Simulation summary

| formula | symmetry | functional | result |
|---|---|---|---|
| zinc iodide (ZnI2) | R-3m | rVV10 | cell volume V (hexagonal axes) 588.6 Å³; number of atoms in the cell 18 |
| plutonium rhodium phosphide (Pu2Rh3P) | R-3m | DFT (r2SCAN) | cell volume V (hexagonal axes, 18 atoms) 304.4 Å³; volume per atom 16.91 Å³ |
| I1 P1 Sn1 | P3m1 | vdW-DF2 | cell volume V 100.8 Å³; number of formula units Z 1 |
| lanthanum cobalt oxide (LaCoO3) | P-1 | DFT (r2SCAN) | cell volume V (10 atoms) 113.7 Å³ |